DFT results

Compound & Space group & Theory & Result \\
\hline
Y2Mn2CoRuGe4 & C222 & HSE06 hybrid DFT & mean atomic volume 17.7 Å^3/atom \\
V6RuIr5 & Cmmm & r2SCAN meta-GGA & Bader volume averaged over V sites 9.2 Å^3; Bader volume averaged over Ru sites 16.5 Å^3; Bader volume averaged over Ir sites 18.6 Å^3 \\